DFT results

## Ag2 Sn3 [P-3m1, trigonal]
rev-vdW-DF2 results
lowest optical phonon frequency at Γ (imaginary shown as negative): 39.46 cm⁻¹

## Mn4Pt15Sn [P4/mmm]
r²SCAN results
number of electrons in occupied 5p states per Sn atom: 2.5
DOS-weighted average of E − E_F over occupied Sn 5p states: -5.30 eV

## FeNi6Cu [P4/mmm]
r²SCAN results
imaginary part of the interband dielectric function at 0.5 eV: 41
imaginary part of the interband dielectric function at 0.75 eV: 42
imaginary part of the interband dielectric function at 1 eV: 37
imaginary part of the interband dielectric function at 1.25 eV: 43
imaginary part of the interband dielectric function at 1.5 eV: 36
imaginary part of the interband dielectric function at 2 eV: 24

## glassy Te83Se11Ge6
r2SCAN+rVV10 results
remark: a learned potential made the glass
harmonic c_V at 100 K: 0.175 J/(g K)
harmonic c_V at 150 K: 0.192 J/(g K)
harmonic c_V at 200 K: 0.199 J/(g K)
harmonic c_V at 250 K: 0.203 J/(g K)
harmonic c_V at room temperature: 0.205 J/(g K)
harmonic c_V at 400 K: 0.207 J/(g K)

## NiSiSe [Pca21]
r²SCAN results
Ni-site V_zz: -1.93 ×10²¹ V/m²
Ni quadrupolar asymmetry parameter η_Q: 0.82
magnitude of e²qQ/h at the Ni site: 7.56 MHz
highest zero-field quadrupole resonance frequency of the Ni nuclei: 4.18 MHz
Si-site V_zz: 3.68 ×10²¹ V/m²
Si quadrupolar asymmetry parameter η_Q: 0.12

## Sb2 Si1 Te4 [R-3m, rhombohedral], ordered R-3m structure with 20% unlike-atom pairs
r²SCAN results
theoretical electronic band gap: 0.00 eV

## H8 Li3 Re1 [I-42m, tetragonal]
r2SCAN shifted to the HSE06 gap results
index of refraction at 589 nm for light polarized perpendicular to the c-axis: 2.04
n_c(589 nm): 2.07

## CsRbGa2I8 [R-3]
r2SCAN+rVV10 results
average volume per atom: 45.2 Å3/atom